DFT results

| crystal | space group | method | result |
|---|---|---|---|
| AlTi3N2 | P63/mmc | r²SCAN | total magnetic moment per formula unit 0.00 μB |
| PdK$_{4}$P$_{2}$S$_{8}$ | No. 2 | r²SCAN+rVV10 | magnetic moment 0.00 μB/formula unit |
| HfOS | P63mc | r²SCAN+rVV10 | magnetic moment 0.00 μB/formula unit |
| SeBr$_{4}$ | No. 217 | r²SCAN+rVV10 | net moment 0.00 μB per formula unit |
| Co2FeAl | Fm-3m | GGA-PBEsol | total spin moment 4.94 μB per formula unit |
| manganese iridium thallium telluride Mn$_{4}$Ir$_{2}$TlTe$_{2}$ | No. 139 | r²SCAN | net magnetic moment per formula unit 0.00 μB |
| titanium vanadium oxide TiVO$_{3}$ | No. 12 | r²SCAN+U | magnetic moment 0.00 μB per formula unit |
| N2O | Pnma | r²SCAN+rVV10 | net moment 0.00 μB per formula unit |